{"formula": "CaMgZr3C2O3", "sg": "R3m, #160", "xc": "r2SCAN", "density [g/cm³]": 5.48, "cohesive energy [eV/atom]": 6.65, "states at Fermi level [per eV per atom]": 0.131}